Computed values

MnPd2Sn [Fm-3m, no. 225] by r2SCAN meta-GGA -> cell volume (Z = 4) 261.0 Å³
Pu4As3P [Pm-3m, no. 221] by PET-OMat-S (machine-learned potential) -> cell volume (8 atoms) 195.9 Å³
Al2Si2O7 [C2/c] by r²SCAN+rVV10 -> cell volume 458.9 Å³, number of atoms in the cell 44, volume per atom 10.43 Å³
NaMg4As3 [R-3m] by PET-MAD-S 1.6 (machine-learned potential) -> cell volume (hexagonal axes, Z = 3) 551.6 Å³
AsI3 [R-3, no. 148] by PBE+D3(BJ) -> cell volume (hexagonal axes, 24 atoms) 868.9 Å³
CsClF [I4/mmm, no. 139] by r2SCAN meta-GGA -> cell volume (12 atoms) 344.9 Å³
Ca4LaO(BO3)3 [Cm] by revPBE -> cell volume 489.6 Å³, number of atoms in the cell 36
Ta4CN3 [P63/mmc, no. 194] by r2SCAN meta-GGA -> cell volume (Z = 2) 173.4 Å³, volume per atom 10.84 Å³
Cu2BiBr [P-6m2, no. 187] by PET-OMat-S (machine-learned potential) -> cell volume (4 atoms) 84.21 Å³
SrMgZnSi2 [I-4m2] by r2SCAN meta-GGA -> cell volume 206.5 Å³, number of formula units Z 2, volume per atom 20.65 Å³
Ta2O3Cl3 [P4/mmm, no. 123] by r2SCAN meta-GGA -> cell volume (32 atoms) 963.8 Å³, volume per atom 30.12 Å³
Ti [Fm-3m, no. 225] by GGA-PBEsol -> cell volume 66.37 Å³, number of atoms in the cell 4
CaZnBiSb [I4/mmm] by r2SCAN meta-GGA -> cell volume (16 atoms) 431.0 Å³
Mo4Ir5Zn [P4/mmm, no. 123] by r2SCAN meta-GGA -> cell volume (10 atoms) 145.4 Å³, volume per atom 14.54 Å³
CdSrPBr [R3m] by PET-OMat-S (machine-learned potential) -> cell volume (hexagonal axes) 373.7 Å³, number of formula units Z 3
Mg2Al2Se3Te2 [P-3m1, no. 164] by PET-OMAD-S+D3(BJ) (machine-learned potential) -> cell volume (9 atoms) 220.0 Å³